Computed values

crystal	symmetry	system	method	result
P2PbTe4	R-3m	-	LDA	lowest optical phonon at the zone centre (negative if imaginary) 47.07 cm⁻¹
BrMoO4Sm	P-1	-	r2SCAN	nearest neighbours (Mo–O) 1.74 Å; nearest neighbours (Sm–O) 2.35 Å; nearest neighbours (Sm–Br) 2.93 Å
HfTa2N	P4/nmm	interstitial O	r2SCAN	change of the cell's net moment with one O atom added 0.00 μB
MgSnTe2	R-3m	at 1.5 GPa	HSE12s	volume 28.4 Å³/atom